DFT results

- CaMgBeN$_2$ (#107): r²SCAN cell volume V 127.7 Å³, number of formula units Z 2, volume per atom 12.77 Å³
- Bi$_2$CdPtO$_6$ (#146): r²SCAN volume of the conventional unit cell (hexagonal axes, Z = 3) 418.2 Å³
- Ga3PAs2 (P63mc): PBE unit cell volume 272.7 Å³, number of atoms in the cell 12
- Nb$_3$Ir (#223): PBEsol unit cell volume 133.2 Å³, number of formula units Z 2